- AlO6TaZr [Fdd2, no. 43]: PBE unit cell volume 911.5 Å³, number of formula units Z 8
- BeS4Zn3 [P-43m, no. 215]: r²SCAN unit cell volume 145.5 Å³, number of formula units Z 1, volume per atom 18.18 Å³
- GaBP2 [P3m1]: PW91 unit cell volume 65.12 Å³, number of atoms in the cell 4
- K2P [R-3m, no. 166]: r²SCAN+rVV10 volume of the conventional unit cell (hexagonal axes, 18 atoms) 546.7 Å³
- Y2Ag3Au2 [Cmmm]: r²SCAN unit cell volume (14 atoms) 299.2 Å³
- AgHg2InS4 [I-42m]: r²SCAN+rVV10 cell volume V (16 atoms) 398.6 Å³
- AuCu3Nb4V2 [Amm2, no. 38]: r²SCAN unit cell volume (20 atoms) 303.5 Å³
- OSbSe [I4/mmm, no. 139]: r²SCAN+D3(BJ)-ATM cell volume (12 atoms) 227.8 Å³, volume per atom 18.98 Å³
- K2Li4PSb [Pmm2, no. 25]: PBEsol+D4 unit cell volume 188.5 Å³, number of formula units Z 1, volume per atom 23.56 Å³
- CoTi2 [I4/mmm, no. 139]: HISS unit-cell volume 88.99 Å³, number of atoms in the cell 6, volume per atom 14.83 Å³
- Ge2NbSi2Ti [F222, no. 22]: AM05 unit cell volume (24 atoms) 354.6 Å³, volume per atom 14.78 Å³
- PdSr2Tl [Amm2, no. 38]: r²SCAN cell volume V (Z = 2) 255.8 Å³
- Al3BW8 [P422, no. 89]: PBEsol unit cell volume (12 atoms) 172.3 Å³
- CoSi2Ti2 [P4/mbm, no. 127]: SevenNet-0 (machine-learned potential) conventional cell volume 136.6 Å³, number of formula units Z 2, volume per atom 13.66 Å³
- Cd3Be2O5 [P21/c]: r²SCAN unit-cell volume 855.2 Å³, number of atoms in the cell 80
- BaF4OTi [Pca21, no. 29]: HSE06 unit cell volume (Z = 4) 437.4 Å³
- CdMgSe2 [R-3m, no. 166]: r²SCAN unit cell volume (hexagonal axes) 261.5 Å³, number of formula units Z 3
- zinc-blende AlAs [F-43m, no. 216]: PBE+D3 unit-cell volume 185.4 Å³, number of formula units Z 4, volume per atom 23.17 Å³
- CO4Si [P63, no. 173]: PBEsol unit cell volume (Z = 2) 139.3 Å³
- NiTaZn [P63/mmc, no. 194]: HISS unit cell volume 82.76 Å³, number of formula units Z 2
- Au6InPd [I4/mmm, no. 139]: PBEsol unit cell volume (16 atoms) 272.6 Å³
- LiO6Sc2Ta [R3, no. 146]: MACE-MPA-0 (machine-learned potential) volume of the conventional unit cell (hexagonal axes) 357.0 Å³, number of atoms in the cell 30
- HOSeY [P21/m, no. 11]: SevenNet-0 (machine-learned potential) conventional cell volume (Z = 2) 135.1 Å³
- O6SnSrZr2 [R3, no. 146]: MACE-MPA-0 (machine-learned potential) cell volume V (hexagonal axes) 485.5 Å³, number of formula units Z 3, volume per atom 16.18 Å³
- Ni3Sc [Pm-3m, no. 221]: r²SCAN+rVV10 conventional cell volume (4 atoms) 49.00 Å³, volume per atom 12.25 Å³
- AgCl3Li2 [C2/m, no. 12]: SevenNet-0+D3(BJ) (machine-learned potential) unit cell volume 430.7 Å³, number of formula units Z 4
- GaHfNi2 [Fm-3m, no. 225]: MACE-MPA-0 (a learned potential that was trained on PBE), at its own relaxed structure and not DFT's volume of the conventional unit cell (Z = 4) 224.0 Å³, volume per atom 14.00 Å³
- O3PbZr [Pnma, no. 62]: r²SCAN unit-cell volume 282.9 Å³, number of atoms in the cell 20
- Si2Sr [Pnma, no. 62]: r²SCAN conventional cell volume (24 atoms) 621.5 Å³, volume per atom 25.90 Å³
- PSnSr [P4/nmm, no. 129]: r²SCAN unit-cell volume (Z = 2) 172.2 Å³, volume per atom 28.70 Å³
- Br5Cs2H2Mg2N [Amm2, no. 38]: r²SCAN+rVV10 unit cell volume (Z = 2) 619.2 Å³
- Np2O6Sc [Immm, no. 71]: r²SCAN unit cell volume 219.4 Å³, number of atoms in the cell 18